Calculated properties

## tetragonal Cs$_2$TlAg$_2$Br$_7$ (space group I4/mmm, tetragonal)
r2SCAN+rVV10 results
L* (CIELAB colour): 25
colour parameter a*: 32
CIELAB b*: 3
C*: 32

## monoclinic GaAl$_3$N$_4$ (space group Pm, monoclinic), CB electrons
r2SCAN with spin–orbit coupling results
peak thermoelectric power factor per relaxation time at room temperature: 2.2 ×10¹⁰ W/(m K² s)
peak thermoelectric power factor per relaxation time at 600 K: 6.1 ×10¹⁰ W/(m K² s)
peak thermoelectric power factor per relaxation time at 900 K: 11 ×10¹⁰ W/(m K² s)

## Mn2Pd3Pt (space group Cmmm)
r²SCAN results
optical dielectric constant (real part, 633 nm): 1.0
ε$_2$ at 633 nm: 28

## Na2UO3 (space group C2/m)
r2SCAN+U results
energy above hull (E$_{hull}$): 14 meV atom⁻¹
density: 6.39 g cm⁻³

## wolframite-type GaTaO4 (space group P2/c), +1.2% biaxial strain in the (001) plane
MACE-MPA-0+D3(BJ) (machine-learned potential) results
V/N: 11 Å^3/atom

## monoclinic Cu$_2$ZrTe$_2$Se(20$\bar{1}$) (space group C2/m, monoclinic), Se termination above Te, from the bulk band edges
r²SCAN results
surface IP: 4.6 eV

## hexagonal Co(0001)/hexagonal BN(0001) junction
r2SCAN+rVV10 results
remark: this method failed a lab check: work of separation
W$_{sep}$: 1.13 J/m²

## monoclinic Cs$_6$Au$_3$Br$_2$Cl (space group C2/m, monoclinic)
r2SCAN+rVV10 results
Cl NQCC (absolute value): 0.253 MHz
highest zero-field quadrupole resonance frequency of the Cl nuclei: 0.127 MHz

## monoclinic ZrNb$_2$O$_7$ (space group Cm, monoclinic)
r²SCAN results
V/N: 14 Å^3/atom

## tetragonal CoNiZn$_2$ (space group P4/mmm, tetragonal)
r²SCAN results
mean density of states in a window of roughly ±0.2 eV centred on E$_F$: 0.319 states/eV per atom
mean Fermi speed: 5.848 10⁵ m/s
spin polarization P close to the Fermi level: -9.14 %
maximum local spin moment: 1.647 μB

## cubic Mg$_3$Ni$_2$Al (space group Fd$\bar{3}$m, cubic)
r²SCAN results
plasma energy ħω_p: 4.5 eV
root mean square electron velocity on the Fermi surface: 0.56 ×10⁶ m/s
ħω_ln: 22 meV
λ-weighted rms phonon frequency √⟨ω²⟩: 26 meV
electron-phonon coupling constant λ times mean square phonon energy: 110 meV²
λ-weighted median phonon energy: 22 meV

## K6BiF12 (space group R-3)
HSE results
calculated spin-resolved band gap (one channel): 3.22 eV